Calculated properties

monoclinic Cl₃CsSn by r²SCAN+rVV10 => enthalpy of formation -1.72 eV per atom